orthorhombic Rb2TeS (Pnma) by HSE06 => calculated minimum direct band gap 2.73 eV
La3Ga5TaO14 (P321) by r2SCAN (remark: has imaginary modes; may be too low, without LO-TO splitting) => frequency of the highest phonon mode 729 cm⁻¹
monoclinic Sr2Hf3O8 (31-1) (C2/m), outermost layer 2 O, subsurface Hf by r2SCAN => surface energy 0.90 J m⁻²
orthorhombic CeIrSi2 (Cmcm) by r2SCAN => unscreened Drude plasma energy 2.73 eV, minimum unscreened plasma energy over polarizations 1.62 eV, lowest volume plasmon energy Ep 16.94 eV, −Re(ε)/Im(ε) at a wavelength of 633 nm 0.23, percentage of solar radiation absorbed by an opaque slab 42 %, luminous transmittance T_lum for a 10 nm thin film 31 %
film of C2/c Y2SiO5(10-1) on P4/n SrBr2(100) by r²SCAN+rVV10 => ideal work of separation 1.11 J m⁻², shortest film–substrate distance 2.41 Å, interfacial dipole shift -1.21 eV
RhGe on top of diamond(111) by r2SCAN => γ_int 4.43 J m⁻²
monoclinic CeSnBr6 (C2/m) by r²SCAN+rVV10 => cell volume per atom 34.8 Å³ per atom
AuIrF6 (P-1) by r2SCAN => spin splitting between the valence band edges 0.10 eV, energy separation between the spin-up and spin-down conduction band minima 1.87 eV